Simulation summary

Compound, Symmetry, System, Method, Result
Ba2SrWO6, C2/m, holes, r2SCAN + SOC, Seebeck coefficient at 600 K (doping 1e+18 per cm³) 792 μV/K; Seebeck coefficient at 600 K (doping 1e+19 per cm³) 594 μV/K; Seebeck coefficient at 600 K (doping 1e+20 per cm³) 397 μV/K; Seebeck coefficient at 600 K (doping 1e+21 per cm³) 208 μV/K
Na₃Nd₂DySe₆, C2/m, -, r2SCAN+rVV10, electron mass (along a) 0.45 m_e; electron mass (along b) 0.45 m_e; electron mass (normal to the ab plane) 0.63 m_e